Simulation summary

Crystal; Space group; Theory; Result
Cd2Hg4S5Te; No. 143; HSE06; "conventional cell volume 327.8 Å³; number of atoms in the cell 12"
TaWNi12Ga2; I4/mmm; r2SCAN; unit cell volume (32 atoms) 365.9 Å³
Li2CrO3; No. 63; r2SCAN+U; "conventional cell volume 237.8 Å³; number of formula units Z 4"
ZnGaAlTe4; No. 82; r2SCAN+rVV10; unit cell volume (14 atoms) 421.5 Å³
RbYSnBr6; No. 149; PBEsol; "volume of the conventional unit cell (9 atoms) 352.1 Å³; volume per atom 39.13 Å³"
NaTaN2; No. 122; LAK; volume of the unit cell (Z = 4) 253.4 Å³
LuRh3C; No. 221; r2SCAN; "volume of the unit cell (Z = 1) 69.85 Å³; volume per atom 13.97 Å³"
Sr2Pt2In; No. 15; r2SCAN; "unit cell volume (20 atoms) 503.8 Å³; volume per atom 25.19 Å³"
Sc3GaN4; No. 166; TPSS; "unit cell volume (hexagonal axes) 264.3 Å³; number of formula units Z 3"
TiV2Ru; No. 71; SOGGA; volume of the conventional unit cell (8 atoms) 108.3 Å³
Sc2O3; R-3; rigid-ion Morse (force field); unit cell volume (hexagonal axes, Z = 6) 371.2 Å³
BaAg2SiSe4; No. 121; HSE06; "unit cell volume 423.7 Å³; number of formula units Z 2"
LiNb3O8; No. 189; HSE06; volume of the unit cell (Z = 1) 131.0 Å³
BaAuSn; No. 44; rev-vdW-DF2; "unit-cell volume 361.9 Å³; number of atoms in the cell 12; volume per atom 30.16 Å³"
Ti3CN2; P-3m1; PET-OMAD-S (machine-learned potential); "unit cell volume 56.81 Å³; number of atoms in the cell 6"
MgZnO2; P3m1; PBE; volume of the conventional unit cell (4 atoms) 49.07 Å³